First-principles data

ZnFeO$_2$ (Amm2) | spin-polarised G₀W₀@HSE06 (with r²SCAN+U's spin-orbit coupling added) | exchange splitting of the conduction band minimum from G0W0 on top of HSE06 including spin-orbit coupling: 0.00 eV | QP band gap E$_g$ (G0W0/HSE06, with SOC): 1.25 eV | energy of the lowest unoccupied d state above the CBM (G0W0 on HSE06, with SOC): 3.19 eV